yttrium metaborate (YB<sub>3</sub>O<sub>6</sub>) (P-6m2, hexagonal)
functional: HSE06 hybrid DFT
computed direct band gap: 6.06 eV

SiSeS (Ima2)
functional: HSE06 hybrid DFT
computed direct band gap: 4.02 eV
density: 2.25 g/cm3
formation energy with respect to competing phases: 4 meV/atom
measured: SiSeS (phase not stated): density 2.63 g/cm³ (orthorhombic, shock-synthesised)

thallium(I) hexafluoroantimonate (TlSbF<sub>6</sub>) (R-3, rhombohedral)
functional: PBE0
computed direct band gap: 7.15 eV
density: 5.07 g/cm3
formation energy with respect to competing phases: -181 meV/atom

B1 lead monosulfide
functional: HSE06 hybrid DFT
computed direct band gap: 0.87 eV
computed E<sub>g</sub> (with SOC): 0.37 eV
measured: smallest direct gap 0.41 eV (rocksalt, 300 K, direct), band gap 0.41 eV (cubic, 298 K)